Ac₆PtI₁₀ (P1̄) by HSE06 -> calculated least direct gap 0.71 eV, calculated band gap with spin-orbit coupling 0.69 eV
Tl4CaBr6 (R-3c) by r²SCAN+rVV10 -> energy above hull 22 meV/atom, cohesive energy 3.18 eV/atom, density 6.01 g/cm³, formation energy with spin-orbit coupling -1.244 eV/atom
C5H9Cl4FeN2 (P21) by r²SCAN+rVV10 -> energy above hull 176 meV/atom, cohesive energy 4.19 eV/atom, density 1.79 g/cm³
MgLaCu₂ (R3̄m) by PBEsol -> resistivity times mean free path, ρλ (along c) 23.39 10⁻¹⁶ Ω m²
ordered Cd₀.₅Zn₀.₅Te (Cm), Te antisite on the Zn site (Te_{Zn}), position 2a, x/a = 0.75, y/b = 0, z/c = 0.42 by DD-RSH-CAM -> transition level above valence band (-1/-2) 1.42 eV, transition level below conduction band (-1/-2) 0.86 eV
NpSi3 (Pm-3m) by r²SCAN -> largest spin moment within a sphere 3.07 μB
Cs2AuAs (Cmcm) by rev-vdW-DF2 -> electron effective mass 0.41 m_e
HfZr5Co6 (Immm) by r²SCAN + SOC -> spin magnetisation 0.34 T
RbAlAsH (R3m) by HSE06 -> formation energy -0.54 eV/atom
tetragonal MgF₂(101)/monoclinic Pb₂O₃(102̄) interface by r²SCAN+rVV10 -> work of separation 0.62 J/m², shortest distance across 1.94 Å, interface dipole 1.01 eV
La₂Au₃GaGe₄ (P4̄m2) by r²SCAN -> states at the Fermi level 0.23 per eV per atom
LiFeI₄ (P4̄2c) by r²SCAN+U+rVV10 -> electron density of states mass 8.9 m_e, effective density of conduction states at 300 K 6.6e+20 per cm³, distance to the next conduction band of its spin 0.00 eV, hole mass 2.5 m_e, hole density of states mass 3.7 m_e, effective density of valence states at 300 K 1.8e+20 per cm³